formula; space group; functional; result
rhombohedral BiGaS3; R3c; PBEsol+D3; "conventional cell volume (hexagonal axes) 642.9 Å³; number of atoms in the cell 30"
Cs5LiMgPb2; I-4m2; r2SCAN; "unit cell volume (Z = 2) 1120 Å³; volume per atom 62.25 Å³"